Calculated properties

Li2NaInCl6 in R3, -1.6% equibiaxial strain in (10-10) / r2SCAN+D3(BJ) / volume per atom: 21.1 Å³/atom
YCuS2 in P2/m, at 300 kelvin / r2SCAN meta-GGA / median MFP of heat-carrying phonons: 37 nm / median velocity of the phonons responsible for heat conduction: 2.6 km s⁻¹ / median τ of heat-carrying phonons: 11 ps